Simulation summary

SnVZrS6 [P3m1, No. 156]
functional: PBEsol+DMFT
Sommerfeld coefficient γ: 50.643 mJ/(mol K²)

TiZr5N [Cm, No. 8]
functional: PBEsol+DMFT
Sommerfeld coefficient γ: 19.936 mJ/(mol K²)

Fe7Zr4Ge6 [Im-3m, No. 229]
functional: PBEsol+DMFT
Sommerfeld coefficient γ: 149.14 mJ/(mol K²)

Mg2ScPd [F-43m], (110) surface, 4.7 Å film
functional: PBEsol+DMFT
Sommerfeld coefficient γ: 15.260 mJ/(mol K²)

AgPd2W [P4/mmm, No. 123]
functional: PBEsol+DMFT
Sommerfeld coefficient γ: 4.608 mJ/(mol K²)

Ni2MgAs2 [Fmmm, No. 69]
functional: PBEsol+DMFT
Sommerfeld coefficient γ: 5.710 mJ/(mol K²)

AlFeGe [P4/nmm, No. 129]
functional: PBEsol+DMFT
Sommerfeld coefficient γ: 5.190 mJ/(mol K²)

Al3CuNi3 [R3m, No. 160]
functional: PBEsol+DMFT
Sommerfeld coefficient γ: 17.199 mJ/(mol K²)